We ran rev-vdW-DF2 on GeSiBr in P-3m1 and found that its cell volume is 156.2 Å³ and its number of atoms in the cell is 6.

When monoclinic Sc6CSe5 in C2/m, no. 12 is calculated with r²SCAN, the cell volume is 461.5 Å³, the number of formula units Z is 2 and the volume per atom is 19.23 Å³.